Calculated properties

BiS in P-3m1; r2SCAN+rVV10; volume of the unit cell 331.3 Å³; number of atoms in the cell 12
GeMoO₄ in I4₁md; HSE06; conventional cell volume (24 atoms) 247.2 Å³
HgF in I4/mmm; LAK; unit cell volume 154.2 Å³; number of atoms in the cell 8
Mo₂RuCu in Fm-3m; r2SCAN+rVV10; volume of the unit cell (Z = 4) 227.1 Å³; volume per atom 14.19 Å³
Sr2V2O7 in Cmc21; r2SCAN; conventional cell volume 555.3 Å³; number of formula units Z 4
Hf5NbC6 in C2/m; r2SCAN; volume of the conventional unit cell 294.0 Å³; number of atoms in the cell 24
FeCo₆Ni in P-6m2; r2SCAN; volume of the conventional unit cell 86.40 Å³; number of atoms in the cell 8
In₃VO₆ in R-3; r2SCAN+U; volume of the conventional unit cell (hexagonal axes, Z = 6) 744.0 Å³; volume per atom 12.40 Å³
MoGe in P2₁3; MACE-MPA-0 (machine-learned potential); unit-cell volume 125.2 Å³; number of formula units Z 4
Lu₂RhNi in P4/mmm; PET-OMat-S (machine-learned potential); unit-cell volume (Z = 1) 73.49 Å³
TiCr₂O₆ in P-31m; MACE-MPA-0 (machine-learned potential); volume of the conventional unit cell (9 atoms) 91.77 Å³
MgHf3N4 in Pm-3m; HISS+SOC; cell volume (Z = 1) 89.29 Å³
Rb2KNbO4 in I-42m; sX-LDA; unit cell volume 350.1 Å³; number of atoms in the cell 16
PbSrTi2O6 in Amm2; SevenNet-l3i5 (machine-learned potential); unit cell volume 253.6 Å³; number of atoms in the cell 20; volume per atom 12.68 Å³
Cr₄MoN₃ in P6₃/mmc; mBEEF; unit-cell volume (Z = 2) 168.4 Å³
MoPd in Pmma; PBEsol; cell volume (4 atoms) 58.74 Å³
WNi₂Al in P6₃/mmc; r2SCAN; cell volume (Z = 2) 102.2 Å³
LiNbO3-type MgTiO3 in R3c; r2SCAN; volume of the unit cell (hexagonal axes, Z = 6) 305.8 Å³
CdSnS in P3m1; PBEsol; unit cell volume 68.21 Å³; number of atoms in the cell 3
HgZn₂SeTe₂ in P3m1; PET-OMAD-S (machine-learned potential); volume of the unit cell 169.2 Å³; number of formula units Z 1
half-Heusler NbRhSn; r2SCAN; volume of the conventional unit cell 234.4 Å³; number of formula units Z 4; volume per atom 19.53 Å³
V₃Cr in Fm-3m; MACE-MPA-0 (machine-learned potential); unit-cell volume 205.0 Å³; number of atoms in the cell 16
BaAgSiGe2 in I4mm; r2SCAN; cell volume V 222.3 Å³; number of atoms in the cell 10
HfNb3N4 in Pm-3m; RPBE; unit-cell volume (8 atoms) 90.86 Å³